DFT results

ordered Ge0.75Si0.25 (P-4m2, tetragonal) by r²SCAN => unit cell volume (4 atoms) 88.22 Å³
Al2GaMn2Pb (P4mm, tetragonal) by GGA-PBE => unit cell volume 101.9 Å³, number of atoms in the cell 6
BiInPd3Sn (R3, rhombohedral) by r²SCAN => unit cell volume (hexagonal axes, 18 atoms) 374.1 Å³
Cs2F5KOZr (I4mm, tetragonal) by WC => unit cell volume 397.3 Å³, number of atoms in the cell 20